Simulation summary

Crystal & Symmetry & System & Method & Remark & Computed band-gap energy [eV] & expt. \\
\hline
Sr2Cu3O5 & Immm & +1.5% shear strain between [010] and [001] & DFT-r2SCAN & - & 0.00 & - \\
chalcopyrite LiGaTe₂ & - & - & DD-r2SCANH with spin-orbit coupling & - & 2.56 & band gap = 2.31 eV (chalcopyrite) \\
GeRhTe₃ & R3̄ & nanosheet, number of layers: 1 & rMS-RPBEl & - & 0.59 & - \\
MnPd₅As & P4/mmm & -3% equibiaxial strain in (001), other strain components zero & v2-sregTM & not the ground state & 0.00 & - \\
C₅H₁₀ & P2₁/c & - & DFT-HSE06 & - & 8.20 & - \\
Tl₄As₂O₇ & P3̄m1 & - & DFT-HSE06 & - & 3.36 & - \\
Li2YScC2 & P-4m2 & - & DFT-HSE06 & - & 1.10 & - \\
MnAuZn2 & I4/mmm & - & DFT-r2SCAN & - & 0.00 & - \\
Ti5Cd & P2/m & - & DFT-HSE06 & - & 0.00 & - \\
GaAlSe₃ & Cc & - & DFT-HSE06 & - & 2.51 & - \\
ScPaTe₄ & C2/m & - & r2SCAN+rVV10 & - & 0.80 & - \\
NbTiS₃Te & P3m1 & - & AM05+SOC & - & 0.00 & - \\